Simulation summary

When KPr(SO$_4$)$_2$ (P$\bar{1}$) (at 300 K) is calculated with r²SCAN, the frequency below which heat is carried in 100 nm grains (50%) is 53 cm-1 and the frequency below which heat is carried in 100 nm grains (90%) is 186 cm-1.
When CaVF$_4$ (C2/c) (at 300 K) is calculated with r2SCAN+U, the frequency below which heat is carried in 100 nm grains (50%) is 86 cm-1 and the frequency below which heat is carried in 100 nm grains (90%) is 283 cm-1.